DFT results

PBEsol+DMFT gives tetragonal Co2B [I4/mcm] a long-time d-shell moment in the paramagnet (maximum over sites) of 0.458 μ_B and an instantaneous d-shell moment (maximum over sites) of 1.493 μ_B.